formula  space group  theory  remark  highest-frequency Γ mode without LO–TO splitting [cm-1]
ZnCrO(PO4)  C2/c  r2SCAN+U  without LO-TO splitting  1087
AuRb3I2  I4/mmm  DFT-PBEsol  without LO-TO splitting  84